First-principles data

crystal & space group & functional & remark & result \\
\hline
NbN & Fm-3m & DFT-PBE & - & unit cell volume (Z = 4) 86.27 Å³; volume per atom 10.78 Å³ \\
Ga20O48Sc11W & P1 & DFT-r2SCAN & - & unit cell volume 856.8 Å³; number of atoms in the cell 80 \\
K3H2F & I4/mmm & DFT-PBEsol & - & unit-cell volume 246.5 Å³; number of atoms in the cell 12 \\
CrMoO4 & Cmmm & DFT-PBE & not the ground state & cell volume 127.3 Å³; number of atoms in the cell 12; volume per atom 10.61 Å³ \\
SSeTi & P-3m1 & PBE+D3(BJ) & - & cell volume V (Z = 2) 118.8 Å³ \\
InSb3SeTe5 & Pm & PBE+D3(BJ) & - & volume of the conventional unit cell 300.2 Å³; number of atoms in the cell 10; volume per atom 30.02 Å³ \\
rocksalt CTa & - & DFT-PBEsol & - & unit cell volume (8 atoms) 87.49 Å³ \\
CCrNTi & Cm & DFT-PBEsol & - & unit cell volume (Z = 2) 71.77 Å³ \\
Fe3VZr2 & P63/mmc & DFT-r2SCAN & doubtful & cell volume 184.4 Å³; number of formula units Z 2 \\
CoSn4 & Ccce & DFT-r2SCAN & - & unit cell volume 447.4 Å³; number of atoms in the cell 20 \\
Br2Cl4KRbZr & I-4 & MACE-MPA-0 (machine-learned potential) & - & volume of the conventional unit cell 612.4 Å³; number of atoms in the cell 18 \\
Pt5CuAl4 & P4/mmm & PET-OMat-S (machine-learned potential) & - & cell volume V 145.2 Å³; number of atoms in the cell 10 \\
In5N4P & I-4m2 & vdW-DF2 & - & conventional cell volume 382.3 Å³; number of atoms in the cell 20; volume per atom 19.11 Å³ \\
CaCuSe3Y & P21/m & DFT-r2SCAN & - & cell volume V (12 atoms) 287.9 Å³ \\
C2N2Nb3Ti & P4/mmm & PET-OMat-S (machine-learned potential) & - & volume of the conventional unit cell (8 atoms) 87.55 Å³ \\
CuMgP & P4/nmm & PET-MAD-S 1.6 (machine-learned potential) & - & unit cell volume 89.28 Å³; number of formula units Z 2 \\
In2S & P-3m1 & HSEsol+SOC & - & conventional cell volume 72.87 Å³; number of atoms in the cell 3; volume per atom 24.29 Å³ \\
AlCo2Mo & Fm-3m & DFT-PBEsol & - & volume of the conventional unit cell (16 atoms) 197.1 Å³; volume per atom 12.32 Å³ \\
CsNiO2 & C2/m & DFT-r2SCAN & - & conventional cell volume (16 atoms) 349.1 Å³ \\
O48Pb15TeZr16 & C2 & DFT-HSE06 & - & cell volume V 2326 Å³; number of formula units Z 2 \\
C3GaGe2NSi & Pm & PET-OMAD-S (machine-learned potential) & - & unit cell volume (8 atoms) 90.89 Å³ \\
La2FeZrS6 & Fm-3m & DFT-PBEsol & - & unit cell volume (40 atoms) 792.7 Å³ \\
orthorhombic O3Sb2 & Pccn & DFT-r2SCAN & - & volume of the conventional unit cell (20 atoms) 342.4 Å³ \\
B2V3 & Cmcm & DFT-r2SCAN & - & unit-cell volume 209.2 Å³; number of formula units Z 4; volume per atom 10.46 Å³ \\
As2Sr3 & R-3c & optB88-vdW & - & cell volume (hexagonal axes) 1112 Å³; number of formula units Z 6 \\
V2Ru3In & P4/mmm & DFT-r2SCAN & - & cell volume 86.79 Å³; number of formula units Z 1 \\
Fe3Ni12Si & P4/mmm & DFT-r2SCAN & - & cell volume V 172.0 Å³; number of formula units Z 1 \\
WMoRu2 & Pmmm & DFT-HSE06 & - & volume of the unit cell (4 atoms) 57.72 Å³ \\
Li17N16Zn15 & Cmm2 & DFT-r2SCAN & - & conventional cell volume 915.8 Å³; number of formula units Z 2 \\
HgMgP4PbSi & I-4 & PET-OMAD-S+D3(BJ) (machine-learned potential) & - & volume of the unit cell (Z = 2) 362.6 Å³ \\
AuI & P42/ncm & HSE06+D3 & - & unit cell volume (Z = 4) 248.0 Å³ \\
HfS3SeSn & P3m1 & rev-vdW-DF2 & - & volume of the conventional unit cell (6 atoms) 140.0 Å³ \\